First-principles data

r2SCAN+rVV10 with HSE06 band edges gives I4/mmm Ba2ZrO4(001) on P-4m2 InGaSb2(001) [zincblende (100)] a valence-band offset (Ba₂ZrO₄ minus InGaSb₂) of -2.28 eV and a conduction-band offset (Ba₂ZrO₄ minus InGaSb₂) of 2.22 eV.